Simulation summary

When Ti3NbCu2 (P4/mmm) is calculated with PET-MAD-S 1.6 (machine-learned potential), the unit cell volume is 91.85 Å³ and the number of formula units Z is 1.